NaLaIrH$_{6}$ (F-43m, #216); r²SCAN; volume: 11.1 Å3/atom